Within DFT (r2SCAN), YHf5N6 (space group C2/m, #12) (remark: metallic, and in good metals electrons carry most of the heat) is found to have a bulk over shear modulus of 1.58, a longitudinal sound speed of 6.26 km/s, a transverse sound speed of 3.67 km/s, a mean sound speed of 4.07 km/s, a Debye temperature of 529 K and a minimum lattice thermal conductivity of 1.4 W/(m K).
MgZrZn6 (space group Amm2, #38) was studied in DFT (r2SCAN) (remark: metallic, and in good metals electrons carry most of the heat), where its bulk over shear modulus equals 2.07, its longitudinal sound speed equals 4.73 km/s, its transverse sound speed equals 2.56 km/s, its mean sound speed equals 2.86 km/s, its Debye temperature equals 338 K and its minimum lattice thermal conductivity equals 0.87 W/(m K).